Q: What does SevenNet-0 (machine-learned potential) give for Ag<sub>2</sub>Ge<sub>4</sub>As<sub>5</sub>P (P1)?
A: The conventional cell volume is 287.7 Å³ and the number of atoms in the cell is 12.

Q: What does r2SCAN+D4 give for 2H-tungsten(IV) telluride?
A: The conventional cell volume is 155.4 Å³ and the number of atoms in the cell is 6.

Task: estimate the LDA+U result for rutile-type silicon(IV) oxide.
Answer: conventional cell volume (6 atoms) 46.14 Å³ and volume per atom 7.690 Å³

Task: estimate the vdW-DF2 result for LaY<sub>3</sub>Sb<sub>2</sub>Se<sub>2</sub> (Pm).
Answer: conventional cell volume 243.3 Å³ and number of atoms in the cell 8

Task: estimate the PBEsol result for strontium zincate (SrZnO<sub>2</sub>) (P4/mmm).
Answer: conventional cell volume (4 atoms) 54.49 Å³

Q: What does vdW-DF-cx give for arsenious sulfide (As<sub>2</sub>S<sub>3</sub>) (P6<sub>3</sub>cm)?
A: The conventional cell volume (10 atoms) is 238.6 Å³ and the volume per atom is 23.86 Å³.

Task: estimate the HSE12s result for Rh2Co3Ni (C2/m).
Answer: conventional cell volume (12 atoms) 161.4 Å³

Q: What does r2SCAN+U give for LiVMoO6 (Cm)?
A: The conventional cell volume is 209.2 Å³ and the number of atoms in the cell is 18.

Task: estimate the PET-OMat-S+D3(BJ) (machine-learned potential) result for KNaSmTaO<sub>5</sub> (P4/nmm).
Answer: conventional cell volume (Z = 2) 267.5 Å³

Q: What does PBEsol give for CdGeN2 (I-42d)?
A: The conventional cell volume (16 atoms) is 207.6 Å³ and the volume per atom is 12.98 Å³.

Q: What does r²SCAN give for Ni<sub>4</sub>VW<sub>3</sub>O<sub>16</sub> (C2)?
A: The conventional cell volume is 493.4 Å³, the number of formula units Z is 2 and the volume per atom is 10.28 Å³.

Task: estimate the PBEsol result for Pd<sub>3</sub>IrTe<sub>6</sub> (Cm).
Answer: conventional cell volume (Z = 2) 461.4 Å³

Q: What does r²SCAN give for ErZrMn<sub>4</sub>Si<sub>4</sub> (P4/mmm)?
A: The conventional cell volume is 149.3 Å³ and the number of atoms in the cell is 10.

Q: What does r²SCAN give for Rh<sub>3</sub>Sn<sub>2</sub>Ge<sub>2</sub> (I2<sub>1</sub>3)?
A: The conventional cell volume is 487.5 Å³ and the number of atoms in the cell is 28.

Q: What does r²SCAN give for Hf3Zr3Al2C2 (Cm)?
A: The conventional cell volume (20 atoms) is 354.6 Å³ and the volume per atom is 17.73 Å³.

Q: What does PBEsol give for SrCd<sub>2</sub>Ag (P4/mmm)?
A: The conventional cell volume (4 atoms) is 95.71 Å³.

Q: What does r²SCAN give for MnFeNiPt2 (Cm)?
A: The conventional cell volume is 137.6 Å³, the number of formula units Z is 2 and the volume per atom is 13.76 Å³.

Q: What does optB88-vdW give for orthoferrite samarium ferrite (Pnma)?
A: The conventional cell volume (Z = 4) is 234.8 Å³ and the volume per atom is 11.74 Å³.

Q: What does r²SCAN give for CrZn4 (I4/m)?
A: The conventional cell volume is 143.6 Å³ and the number of formula units Z is 2.

Q: What does r²SCAN give for Tl3Lu2AlCl18 (P2_12_12)?
A: The conventional cell volume is 1476 Å³ and the number of atoms in the cell is 48.

Task: estimate the r2SCAN+U+rVV10 result for Mn<sub>2</sub>ZrSi<sub>4</sub>O<sub>12</sub> (P4/nbm).
Answer: conventional cell volume (38 atoms) 418.0 Å³ and volume per atom 11.00 Å³

Q: What does vdW-DF-C09 give for ordered LaMg<sub>1.5</sub>Cd<sub>2.5</sub> (Amm2)?
A: The conventional cell volume (20 atoms) is 502.0 Å³.

Q: What does r2SCAN+rVV10 give for Pr3AsBr3 (I4_132)?
A: The conventional cell volume (56 atoms) is 1710 Å³ and the volume per atom is 30.54 Å³.

Q: What does r²SCAN give for ZrMn<sub>6</sub>Al<sub>6</sub> (Imm2)?
A: The conventional cell volume (Z = 2) is 388.2 Å³ and the volume per atom is 14.93 Å³.

Q: What does r²SCAN give for Ra2LaMoO6 (Fm-3m)?
A: The conventional cell volume (40 atoms) is 657.2 Å³ and the volume per atom is 16.43 Å³.

Task: estimate the r²SCAN result for TaW<sub>3</sub>Mo<sub>4</sub> (Pmmm).
Answer: conventional cell volume 127.8 Å³, number of atoms in the cell 8 and volume per atom 15.98 Å³

Task: estimate the r²SCAN result for luzonite-type In<sub>0.25</sub>Ga<sub>0.75</sub>As.
Answer: conventional cell volume 193.0 Å³ and number of atoms in the cell 8

Q: What does PET-OMat-S (machine-learned potential) give for cobalt(II) metaphosphate (CoP<sub>2</sub>O<sub>6</sub>) (P-31m) (remark: not the ground state)?
A: The conventional cell volume (Z = 1) is 80.73 Å³.

Q: What does PBEsol give for Nb<sub>3</sub>Co<sub>4</sub>Ge<sub>4</sub> (Immm)?
A: The conventional cell volume (Z = 2) is 298.9 Å³.

Q: What does r²SCAN give for beta-Mg2P2O7 (C2/m)?
A: The conventional cell volume is 233.4 Å³ and the number of formula units Z is 2.

Task: estimate the HSE06 result for chalcopyrite NaPN2 (I-42d).
Answer: conventional cell volume (Z = 4) 171.8 Å³ and volume per atom 10.74 Å³

Q: What does r²SCAN give for LiFePdF6 (P-31c)?
A: The conventional cell volume (Z = 2) is 207.9 Å³.